First-principles data

DFT-PBEsol gives CaMnAu2 in Fm-3m a cell volume V (16 atoms) of 305.1 Å³.
optB86b-vdW predicts that rock-salt UN has a conventional cell volume of 113.8 Å³, a number of atoms in the cell of 8 and a volume per atom of 14.23 Å³.
rVV10 predicts that GeSe in I4/m has a unit cell volume (16 atoms) of 466.6 Å³.
MACE-MPA-0+D3(BJ) (machine-learned potential) predicts that YOBr in R-3m has a cell volume V (hexagonal axes, Z = 6) of 373.4 Å³.
DFT-r2SCAN gives chalcopyrite CdSiAs2 a cell volume (Z = 4) of 383.0 Å³ and a volume per atom of 23.94 Å³.
rev-vdW-DF2 gives Dy2Ge6O2Se7 in P-3m1 a cell volume of 354.8 Å³, a number of formula units Z of 1 and a volume per atom of 20.87 Å³.
DFT-r2SCAN predicts that BaCa(CO3)2 in P-6c2 has a unit cell volume of 287.4 Å³ and a number of atoms in the cell of 20.
DFT (LDA) gives CaRhGa3 in I4mm a volume of the unit cell of 183.0 Å³, a number of formula units Z of 2 and a volume per atom of 18.30 Å³.
r2SCAN+U predicts that perovskite CdVO3 has a cell volume of 213.4 Å³, a number of formula units Z of 4 and a volume per atom of 10.67 Å³.
DFT-r2SCAN gives CaSiTeO6 in P21/c a unit cell volume of 446.8 Å³ and a number of atoms in the cell of 36.
r2SCAN+rVV10 predicts that CePu2I6 in C2/m has a unit cell volume of 712.8 Å³ and a number of atoms in the cell of 18.
DFT-r2SCAN gives KLiZnO2 in P3m1 a conventional cell volume of 62.81 Å³ and a number of formula units Z of 1.
SevenNet-0 (machine-learned potential) predicts that CaSc2TiO6 in R-3 has a volume of the conventional unit cell (hexagonal axes) of 403.1 Å³ and a number of atoms in the cell of 30.
CHGNet 0.3.0 (machine-learned potential) predicts that TiBiAl2O6 in R3 has a unit cell volume (hexagonal axes, Z = 3) of 319.3 Å³.
DFT-r2SCAN predicts that Zr2AgIn in I4/mmm has a unit cell volume (8 atoms) of 168.2 Å³.
DFT-PBEsol predicts that ZrSi2 in Fddd has a volume of the unit cell (24 atoms) of 388.8 Å³ and a volume per atom of 16.20 Å³.